Simulation summary

Crystal & Space group & Theory & Result \\
\hline
YMg$_{3}$Ag & P2$_{1}$/m & r2SCAN meta-GGA & unscreened free-carrier plasma energy ħω_p 3.66 eV; minimum Drude plasma frequency over polarization directions 3.21 eV; lowest plasmon energy 10.65 eV; plasmonic figure of merit −ε′/ε″ at 633 nm 0.56; solar absorptivity of the opaque material 30 %; fraction of daylight transmitted by a 10-nm-thick film 25 % \\
Ca$_{3}$Pd$_{4}$In$_{2}$ & C2/m & r2SCAN meta-GGA & unscreened free-carrier plasma energy ħω_p 5.02 eV; minimum Drude plasma frequency over polarization directions 3.63 eV; lowest plasmon energy 10.34 eV; plasmonic figure of merit −ε′/ε″ at 633 nm 0.66; solar absorptivity of the opaque material 35 %; fraction of daylight transmitted by a 10-nm-thick film 47 % \\
BaCu & Pnma & r2SCAN meta-GGA & unscreened free-carrier plasma energy ħω_p 2.44 eV; minimum Drude plasma frequency over polarization directions 2.15 eV; lowest plasmon energy 6.75 eV; plasmonic figure of merit −ε′/ε″ at 633 nm 0.55; solar absorptivity of the opaque material 43 %; fraction of daylight transmitted by a 10-nm-thick film 46 % \\
Y$_{2}$Pt$_{5}$Zn$_{5}$ & Pmmm & r2SCAN meta-GGA & unscreened free-carrier plasma energy ħω_p 5.11 eV; minimum Drude plasma frequency over polarization directions 4.12 eV; lowest plasmon energy 12.63 eV; plasmonic figure of merit −ε′/ε″ at 633 nm 0.77; solar absorptivity of the opaque material 34 %; fraction of daylight transmitted by a 10-nm-thick film 38 % \\
ZrAu$_{4}$Al$_{3}$ & R$\bar{3}$m & r2SCAN meta-GGA & unscreened free-carrier plasma energy ħω_p 4.66 eV; minimum Drude plasma frequency over polarization directions 3.88 eV; lowest plasmon energy 15.12 eV; plasmonic figure of merit −ε′/ε″ at 633 nm 0.21; solar absorptivity of the opaque material 37 %; fraction of daylight transmitted by a 10-nm-thick film 18 % \\
Zr$_{2}$TaCu$_{6}$ & P6/mmm & r2SCAN meta-GGA & unscreened free-carrier plasma energy ħω_p 4.71 eV; minimum Drude plasma frequency over polarization directions 3.90 eV; lowest plasmon energy 15.18 eV; plasmonic figure of merit −ε′/ε″ at 633 nm 0.03; solar absorptivity of the opaque material 39 %; fraction of daylight transmitted by a 10-nm-thick film 13 % \\
Fe$_{2}$CoGaN & P4/mmm & r2SCAN meta-GGA & unscreened free-carrier plasma energy ħω_p 3.32 eV; minimum Drude plasma frequency over polarization directions 2.79 eV; lowest plasmon energy 16.52 eV; solar absorptivity of the opaque material 48 %; fraction of daylight transmitted by a 10-nm-thick film 29 %; hyperbolic spectral bandwidth Δ(ħω) 0.00 eV \\
LaScZrIr$_{2}$ & I$\bar{4}$m2 & r2SCAN meta-GGA & unscreened free-carrier plasma energy ħω_p 2.65 eV; minimum Drude plasma frequency over polarization directions 2.46 eV; lowest plasmon energy 12.04 eV; solar absorptivity of the opaque material 45 %; fraction of daylight transmitted by a 10-nm-thick film 26 %; hyperbolic spectral bandwidth Δ(ħω) 0.00 eV \\
Sr$_{2}$Pt$_{4}$ZnSi$_{3}$ & P$\bar{4}$m2 & r2SCAN meta-GGA & unscreened free-carrier plasma energy ħω_p 4.45 eV; minimum Drude plasma frequency over polarization directions 3.28 eV; lowest plasmon energy 14.94 eV; plasmonic figure of merit −ε′/ε″ at 633 nm 0.57; solar absorptivity of the opaque material 37 %; fraction of daylight transmitted by a 10-nm-thick film 36 % \\
LaRh$_{4}$Ga$_{6}$ & P$\bar{6}$m2 & r2SCAN meta-GGA & unscreened free-carrier plasma energy ħω_p 4.29 eV; minimum Drude plasma frequency over polarization directions 3.09 eV; lowest plasmon energy 14.56 eV; plasmonic figure of merit −ε′/ε″ at 633 nm 0.32; solar absorptivity of the opaque material 34 %; fraction of daylight transmitted by a 10-nm-thick film 26 % \\
W$_{5}$RhIr$_{6}$ & Immm & r2SCAN meta-GGA & unscreened free-carrier plasma energy ħω_p 4.27 eV; minimum Drude plasma frequency over polarization directions 3.69 eV; solar absorptivity of the opaque material 34 %; fraction of daylight transmitted by a 10-nm-thick film 12 %; hyperbolic spectral bandwidth Δ(ħω) 0.00 eV; average interband ε₂ between 800 and 2500 nm 69 \\
Pt3Ag3Au & P63/m & r2SCAN meta-GGA & unscreened free-carrier plasma energy ħω_p 4.34 eV; minimum Drude plasma frequency over polarization directions 3.99 eV; lowest plasmon energy 23.56 eV; plasmonic figure of merit −ε′/ε″ at 633 nm 0.60; solar absorptivity of the opaque material 32 %; fraction of daylight transmitted by a 10-nm-thick film 26 % \\
LaMgPd & Pmma & r2SCAN meta-GGA & unscreened free-carrier plasma energy ħω_p 2.69 eV; minimum Drude plasma frequency over polarization directions 2.39 eV; lowest plasmon energy 10.71 eV; plasmonic figure of merit −ε′/ε″ at 633 nm 0.47; solar absorptivity of the opaque material 39 %; fraction of daylight transmitted by a 10-nm-thick film 34 % \\
Nb$_{7}$Fe$_{3}$B$_{8}$ & P6/mmm & r2SCAN meta-GGA & unscreened free-carrier plasma energy ħω_p 2.67 eV; minimum Drude plasma frequency over polarization directions 2.57 eV; lowest plasmon energy 22.39 eV; solar absorptivity of the opaque material 43 %; fraction of daylight transmitted by a 10-nm-thick film 21 %; hyperbolic spectral bandwidth Δ(ħω) 0.00 eV \\
Sr$_{2}$YPt$_{4}$Zn$_{3}$ & P$\bar{4}$m2 & r2SCAN meta-GGA & unscreened free-carrier plasma energy ħω_p 3.74 eV; minimum Drude plasma frequency over polarization directions 3.47 eV; lowest plasmon energy 11.68 eV; plasmonic figure of merit −ε′/ε″ at 633 nm 0.31; solar absorptivity of the opaque material 43 %; fraction of daylight transmitted by a 10-nm-thick film 34 % \\
SrLaN$_{4}$ & C2 & r2SCAN meta-GGA & unscreened free-carrier plasma energy ħω_p 4.70 eV; minimum Drude plasma frequency over polarization directions 2.77 eV; lowest plasmon energy 3.09 eV; transparency window width above the plasmon energy 0.07 eV; plasmonic figure of merit −ε′/ε″ at 633 nm 3.9; solar absorptivity of the opaque material 36 % \\